First-principles data

Co2NiRhAl4 (R-3m) by r2SCAN => unit cell volume (hexagonal axes) 291.8 Å³, number of formula units Z 3
orthorhombic ordered Sn0.125Ge0.875 (Pmm2) by LDA => unit cell volume (16 atoms) 377.6 Å³
orthorhombic Al1 Au1 Ga1 Mn1 Rh2 Ti2 (I212121) by PET-OMat-S (machine-learned potential) => conventional cell volume (32 atoms) 462.6 Å³, volume per atom 14.46 Å³
In5AlN4Sb2 (P3m1) by r2SCAN => volume of the unit cell (12 atoms) 239.4 Å³